Simulation summary

With Boltzmann equation in r2SCAN, we obtain for Cu2In2TeS3 (space group C2) a share of the lattice thermal conductivity that is tunnelling between modes in r2SCAN at 300 K of 1.51 %, a ratio of the best direction's lattice thermal conductivity to the worst's at 300 K by the Boltzmann equation in r2SCAN of 1.11, a lattice thermal conductivity in its worst direction at 300 K by the Boltzmann equation in r2SCAN of 5.93 W/(m K), a mean width of the phonons, as a share of their frequency, in r2SCAN at 300 K of 2.5 % and a mean lattice thermal conductivity at 300 K by the Boltzmann equation in r2SCAN of 6.26 W/(m K). With Boltzmann equation in r2SCAN, we obtain for CoV2Se4 (space group C2/m, No. 12) a share of the lattice thermal conductivity that is tunnelling between modes in r2SCAN at 300 K of 4.00 % and a mean width of the phonons, as a share of their frequency, in r2SCAN at 300 K of 1.5 %.